* BaGdCuTe$_{3}$ (Cmcm): r²SCAN+rVV10 magnetization M 0.0 μ_B/atom
* KYPt$_{2}$ (P4/mmm): r²SCAN magnetization M 0.0 μ_B/atom